DFT results

formula  space group  system  experiment  method  remark  result
HgCu2SiTe2S2  Fmm2  -  -  HSE06  -  density 5.869 g/cm^3; average distance from each atom to its closest neighbor 2.360 angstrom; unit-cell edge length a 8.267 angstrom; b 8.374 angstrom; c 11.04 angstrom; average distance between Te and its 4 nearest neighbours 2.608 angstrom
zinc platinum rhodium oxide ZnPtRh2O6  Cmmm  -  -  r2SCAN  -  bare plasma frequency ωpl 2.12 eV; rms electron group velocity at EF 2.00 ×10⁵ m/s; ρ·λ 27.0 ×10⁻¹⁶ Ω m²; minimum plasma frequency 1.27 eV; Drude plasma energy (maximum over directions) 3.06 eV; ρ × λ (best axis) 17.0 ×10⁻¹⁶ Ω m²
yttrium gallium oxide Y4Ga2O9  P21/c  Mg_Y center, Wyckoff position 4e (0.27, 0.1, 0.8), at the chemical potential limit most favorable to the defect  -  r²SCAN with HSE06 band edges  -  formation energy E_f of the defect with charge +2 for a Fermi level at the top of the valence band 1.59 eV; formation energy E_f of the defect with charge 0 for a Fermi level at the top of the valence band 2.12 eV; formation energy E_f of the defect with charge -1 for a Fermi level at the top of the valence band 3.46 eV
intermetallic LuNiGa2  Cmcm  -  -  r2SCAN  -  reflectivity (450 nm) 47 %; reflectivity (550 nm) 55 %; reflectivity (633 nm) 60 %; reflectivity (650 nm) 60 %
Re4S4Te3Se  R3m  +0.5% isotropic strain within the (0001) plane  -  PBEsol  -  softest optical mode frequency at q = 0 (negative if unstable) 86.87 cm^-1
zirconium nickel silicide Zr2Ni2Si3  Cmcm  -  -  r2SCAN  -  reflectivity (450 nm) 47 %; reflectivity (550 nm) 52 %; reflectivity (633 nm) 54 %; reflectivity (650 nm) 54 %
intermetallic RbHg2  Imma  -  -  r2SCAN  -  optical dielectric constant (real part, 633 nm) 2.8; imaginary relative permittivity (2nk) at 633 nm 3.5
zincblende GeSi(210) slab  -  -  -  r²SCAN+rVV10  -  E_surf 1.51 J m-2
V2O6As  P212121  -  -  r²SCAN+U  -  minimum V–O interatomic distance 1.65 angstrom; minimum As–O interatomic distance 1.67 angstrom
Ca2Ba3Si2N6  C2/c  v_N center, frac. coords [0.06, 0.45, 0.37], Wyckoff symbol 8f  -  r²SCAN with HSE06 band edges  -  full width at half maximum of the emission band at room temperature for electron capture at charge +2 0.51 eV
lead zirconium titanium oxide Pb2ZrTiO6  I4mm  v_Ti center, Δμ at the growth limit of lowest defect ΔHf  -  r²SCAN with HSE06 band edges  -  defect formation energy with EF halfway between the VBM and CBM 1.18 eV
rubidium tantalum tungsten oxide RbTaWO6  Imma  -  RbTaWO6 (Fd-3m): band gap = 3.8 eV (powder)  HSE06  -  calculated minimum direct energy gap 4.36 eV; calculated band gap including spin-orbit coupling 4.11 eV; calculated spin-orbit-corrected direct band-gap energy 4.27 eV
cubic CdS  F-43m  v_S center  -  r²SCAN with HSE06 band edges  -  E_ZPL (electron capture, initial charge +1) 1.28 eV; average phonon energy ⟨ħω⟩ for electron trapping at a defect of charge +1 9 meV; classical energy barrier to non-radiative electron capture by the defect in charge state +1 0.01 eV
YCo5(10-10) grown on CaPtF6(01-12)  -  -  -  r²SCAN+rVV10  this method failed a lab check: work of separation  separation work 4.34 J m-2
L12 CuAu3  -  [110], [001] shear strain component = +2.4%  -  HISS  without LO-TO splitting  top zone-centre optical mode 160 cm^-1
MgMoO4·H2O  P-1  -  -  r²SCAN shifted to the HSE06 gap  -  589 nm refractive index for polarization 38° off the c-axis 1.83; refractive index n at 37° from [010] (λ = 589 nm) 1.85; refractive index n at 57° from [010] (λ = 589 nm) 1.86
intermetallic Ti3PdZn4  P4/mmm  -  -  r2SCAN  -  logarithmic derivative of the magnetic moment with respect to volume 2.47; bulk modulus B 124 GPa
Cs3CeBi2Se6  C2/m  -  -  r²SCAN+rVV10 shifted to the HSE06 gap  -  calculated absorption threshold measured from the band-gap energy 1.62 eV; absorption threshold for vertical transitions at α = 10 μm⁻¹ 4.37 eV; absorption coefficient at 589 nm from direct transitions 0.00 per μm; ideal solar cell efficiency η (thickness L = 0.5 μm, direct absorption) 1.7 %
C15H9NO3  P-1  -  -  r²SCAN+rVV10 shifted to the HSE06 gap  -  absorption threshold for vertical transitions at α = 1 μm⁻¹ 3.30 eV; calculated absorption threshold measured from the band-gap energy 0.11 eV; absorption threshold for vertical transitions at α = 10 μm⁻¹ 3.34 eV; absorption coefficient at 589 nm from direct transitions 0.00 per μm; ideal solar cell efficiency η (thickness L = 0.5 μm, direct absorption) 2.2 %
thallium lead neptunium chloride Tl2PbNpCl8  P2/m  -  -  r²SCAN+rVV10  -  mean atomic volume 31.4 Å^3/atom
KSbO3-type Ir3Bi3O11  -  -  -  r2SCAN  -  bismuth 6s density of states at the Fermi energy per eV per bismuth atom 0.008; bismuth 6p density of states at the Fermi energy per eV per bismuth atom 0.041; iridium 5d density of states at the Fermi energy per eV per iridium atom 0.64; oxygen 2p density of states at the Fermi energy per eV per oxygen atom 0.12
CdCu2GeTe2Se2  C2  Sb_Ge center  -  r²SCAN+rVV10 with HSE06 band edges  -  ZPL position for hole capture by a center of charge 0 0.50 eV; relaxation energy E_rel (hole capture, initial charge 0) 0.13 eV; average phonon energy for hole capture in charge state 0 12 meV; Huang–Rhys factor (lower bound) for hole capture in the 0 charge state 11.0; classical NMP hole-capture barrier (initial charge state 0) 0.25 eV; vertical emission energy for radiative hole capture by the 0 state 0.37 eV
calcium neptunium oxide CaNpO4  C2/m  -  -  r2SCAN  -  calculated minimum direct energy gap 0.80 eV; calculated band gap including spin-orbit coupling 0.55 eV
MnInBF6  C2  -  -  r²SCAN+U  -  mean net atomic charge of Mn from Bader analysis 1.65 e; mean net atomic charge of In from Bader analysis 0.92 e; mean net atomic charge of B from Bader analysis 2.52 e; mean net atomic charge of F from Bader analysis -0.85 e
intermetallic Y2MgNi4Ga3  P-4m2  -  -  r2SCAN  -  Ga 4p orbital occupancy per atom 2.7; barycentre of the filled part of the Ga 4p band referenced to the Fermi energy -2.83 eV
SrNiPdSi2  I-4m2  -  -  r2SCAN  -  interband imaginary permittivity ε″ at 3 eV 9.9; interband imaginary permittivity ε″ at 5 eV 6.5
FrPrSe4  P4/nbm  -  -  r²SCAN+rVV10  -  electron effective mass 0.48 m0
barium manganese ruthenium oxide BaMnRuO6  P312  -  -  r²SCAN+U  -  elastic shear modulus 32.0 GPa; elastic modulus (E) 86.6 GPa; Poisson's ratio (μ) 0.35; density 5.03 g/cm^3; bulk modulus B 92.1 GPa; universal anisotropy 2.7
amorphous In25.6Mg7.3W5.4O61.8  -  -  -  r²SCAN+rVV10  a learned potential made the glass; this method failed its lab check; its conductivities tend to be low  Allen-Feldman thermal conductivity at 100 K 0.414 W/(m K); Allen-Feldman thermal conductivity at 150 K 0.548 W/(m K); Allen-Feldman thermal conductivity at 200 K 0.640 W/(m K); Allen-Feldman thermal conductivity at 250 K 0.703 W/(m K); Allen-Feldman thermal conductivity at 400 K 0.799 W/(m K); Allen-Feldman thermal conductivity at 500 K 0.827 W/(m K)
intermetallic Ba4SrZn5(110) slab  P4/mmm  5.6 Å thick  -  r2SCAN  -  E_surf 0.47 J m-2
PaFeSi2  Pnma  -  -  r2SCAN  -  Pa spin moment magnitude (with SOC) 0.15 μB; Fe spin moment magnitude (with SOC) 0.97 μB
CuTiPSe5  P-1  Ti on Cu's site, site 2i at 0.04 0.35 0.37, in the growth that favours it most  -  r²SCAN+rVV10 with HSE06 band edges  further charges may be stable  defect formation energy with EF halfway between the VBM and CBM 2.07 eV